Crystal & Symmetry & Method & Result \\
\hline
Al$_{2}$Re$_{3}$Si$_{4}$ & #5 & DFT (r2SCAN) & unit-cell volume (Z = 2) 239.2 Å³ \\
NbMoN2 & P-3m1 & PET-MAD-S 1.6 (machine-learned potential) & cell volume V (4 atoms) 41.68 Å³ \\
Ba$_{3}$BiCr$_{4}$P$_{8}$O$_{32}$ & #1 & r2SCAN+U & conventional cell volume (48 atoms) 631.2 Å³; volume per atom 13.15 Å³ \\
BiSb$_{3}$Se$_{6}$ & #11 & DFT (r2SCAN) & cell volume V 593.2 Å³; number of formula units Z 2 \\
Ga$_{4}$PAs$_{2}$Sb & #25 & PET-OMat-S (machine-learned potential) & unit-cell volume 195.7 Å³; number of formula units Z 1 \\
NbCuN$_{2}$ & #166 & TM & unit cell volume (hexagonal axes) 147.6 Å³; number of atoms in the cell 12 \\
wurtsalt ZnZrN2 & P3m1 & DFT-PBEsol & cell volume (4 atoms) 48.26 Å³ \\
Ga$_{5}$MoSc$_{2}$ & #107 & DFT (r2SCAN) & unit cell volume (16 atoms) 265.7 Å³ \\